compound, symmetry, method, unit-cell volume [Å³], number of atoms in the cell
monoclinic BeZn4Se2Te3, Cm, PBE0, 502.3, 20